DFT results

When the platinum tin oxide PtSnO4 [Cmmm, #65] is calculated with r2SCAN + SOC, the valence-band spin splitting Δ_v is 0.00 meV, the valence-band spin-splitting strength α_v is 0.00 eV Å, the energy separation of the spin-split conduction bands is 0.00 meV and the conduction band spin splitting parameter α_c is 0.00 eV Å.
We ran r2SCAN on the francium sodium iridium oxide Fr2Na2IrO4 [C2/m, #12] and found that its density-of-states mass of conduction electrons is 19 m0, its conduction-band effective DOS at 300 K is 2.1e+21 cm⁻³, its gap to the next-higher conduction band in the same spin channel is 0.05 eV, its hole effective mass is 26 m0, its DOS effective mass m*_DOS (holes) is 9.6 m0 and its valence band effective density of states N_v at 300 K is 7.5e+20 cm⁻³.
When HgCrTeO6 [C2/c] is calculated with r2SCAN, the energy above the hull (EAH) is 12 meV atom⁻¹, the cohesive energy is 3.86 eV per atom, the mass per unit volume is 6.76 g/cm^3 and the formation energy with SOC is -1.267 eV per atom.
When SrO(100) (Fm-3m) deposited on CaGeN2(100) (I-42d) is calculated with r2SCAN+rVV10 with HSE06 band edges, the valence-band offset (SrO minus CaGeN2) is -0.77 eV and the conduction-band offset (SrO minus CaGeN2) is -0.01 eV.
When AgGaO(SeO4) [C2/c] is calculated with r2SCAN, the number of electrons in occupied 4d states per Ag atom is 9.9, the band center ε_4d − E_VBM of occupied Ag states is -1.26 eV, the number of electrons in occupied 4s states per Ga atom is 0.5, the band center ε_4s − E_VBM of occupied Ga states is -7.03 eV, the number of electrons in occupied 4p states per Ga atom is 0.8 and the band center ε_4p − E_VBM of occupied Ga states is -5.43 eV.
When the barium neodymium sulfide BaNd2S4 [Pnma, #62] is calculated with r2SCAN+rVV10, the energy separation ΔE to the next valence band is 0.00 eV.
When CoB [Pnma] is calculated with r2SCAN, the V_zz at the Co nucleus is -2.20 ×10²¹ V/m², the asymmetry parameter of the electric field gradient at Co is 0.73, the Co quadrupolar coupling magnitude is 22.4 MHz, the frequency of the uppermost Co NQR line is 4.52 MHz, the V_zz at the B nucleus is 0.14 ×10²¹ V/m² and the asymmetry parameter of the electric field gradient at B is 0.95.
We ran r2SCAN+rVV10 on intermetallic CaSnBi [Cmcm, #63] and found that its theoretical E_g is 0.00 eV.
We ran r2SCAN on the scandium indium silicide Sc5In2Si [I4/mcm, #140] and found that its modulus of rigidity is 37 GPa and its elastic modulus is 95 GPa.
When the aluminum zirconium selenide AlZr4Se8 [F-43m, #216] is calculated with r2SCAN, the enthalpy of formation is -1.45 eV per atom.
When the molybdenum oxide Mo2O3 [R-3c, #167] is calculated with HSE06, the clamped-ion dielectric permittivity ε(∞) is 6.89, the index of refraction (n) is 2.62, the linear birefringence is 0.014, the normal-incidence reflectivity from ε_∞ is 0.201 and the electronic contribution to the polarizability is 9.52 Å³ per formula unit.
When intermetallic Ba2PdZn6Al [R-3m, #166] is calculated with r2SCAN, the V_zz at the Al nucleus is 0.88 ×10²¹ V/m², the asymmetry parameter of the electric field gradient at Al is 0.00, the Al quadrupolar coupling magnitude is 3.13 MHz and the frequency of the uppermost Al NQR line is 0.939 MHz.
We ran r2SCAN+rVV10 on C10H8Br4N2Pt [Pc, #7] and found that its number of electrons in occupied 2p states per C atom is 2.8, its band center ε_2p − E_VBM of occupied C states is -5.13 eV, its number of electrons in occupied 4p states per Br atom is 5.4 and its band center ε_4p − E_VBM of occupied Br states is -1.21 eV.
We ran RS-DDH+SOC on BiCuO2 [R-3m] and found that its theoretical E_g is 1.37 eV.
We ran r2SCAN on Mg5WRh6 [Immm] and found that its average atomic basin volume of magnesium from Bader analysis is 5.1 Å3, its average atomic basin volume of tungsten from Bader analysis is 14.4 Å3 and its average atomic basin volume of rhodium from Bader analysis is 22.8 Å3.
When an O-site vacancy in strontium bismuth scandium oxide Sr2BiScO6 [P21/c, #14] (Wyckoff position 4e (0.25, 0.71, 0.04), at the chemical potential limit most favorable to the defect) is calculated with r2SCAN with HSE06 band edges (remark: further charges may be stable), the formation energy for E_F in the middle of the band gap is 1.12 eV.
We ran PBEsol on intermetallic Ca2AuNi2 [Immm, #71] and found that its resistivity ρ at 300 K is 13.1 μΩ cm.
We ran r2SCAN on AgPN2 [I-42d, #122] and found that its powder d_eff is 6.09 pm/V, its largest nonlinear optical coefficient d with fundamental and second harmonic polarised in the same direction is 8.33 pm/V and its Miller's ratio is 0.066 pm/V.
We ran r2SCAN on the lithium gallium nitride Li3GaN2 [Ia-3, #206] and found that its minimum Ga–N interatomic distance is 1.95 Å and its minimum Li–N interatomic distance is 2.06 Å.
We ran r2SCAN on Au12In3Ga [P4/mmm] and found that its Drude plasma energy ħΩ_p is 7.40 eV, its rms band velocity at the Fermi level is 11.1 ×10⁵ m/s, its ρ·λ is 10.3 ×10⁻¹⁶ Ω m², its smallest principal plasma frequency is 7.26 eV, its Drude plasma energy (maximum over directions) is 7.46 eV and its figure of merit ρλ along the optimal transport axis is 10.1 ×10⁻¹⁶ Ω m².
When Ag6AuZn2 [C2/m] is calculated with r2SCAN, the number of electrons in occupied 4d states per Ag atom is 9.9, the band center ε_4d − E_F of occupied Ag states is -4.92 eV, the number of electrons in occupied 5d states per Au atom is 9.8, the band center ε_5d − E_F of occupied Au states is -4.84 eV, the number of electrons in occupied 3d states per Zn atom is 10 and the band center ε_3d − E_F of occupied Zn states is -7.76 eV.
When Rb2PoSe4 [C2/m] (at 300 K) is calculated with r2SCAN+rVV10, the phonon frequency at which cumulative κ_lat reaches 50% of the total is 31 1/cm and the phonon frequency at which cumulative κ_lat reaches 90% of the total is 89 1/cm.
We ran r2SCAN on B on N's site next to Be on B's site in h-BN [P63/mmc] (remark: B_N–Be_B(+3) may not be converged; B_N–Be_B(+1) may not be converged) and found that its (3+/+) charge transition level above the VBM is 0.67 eV.
We ran r2SCAN on the YGa/AlGaAs2(001) interface and found that its interface energy per unit area is -0.59 J/m2.